First-principles data

Calculations on Ta₈NbMo₂ intermetallic (space group C2/m) with r²SCAN yield a shear modulus μ of 67.7 GPa, an elastic modulus of 184 GPa, a negative ratio of transverse to axial strain of 0.35, a theoretical density of 14.9 g/cc, a bulk modulus of elasticity of 210 GPa and an AU of 0.07.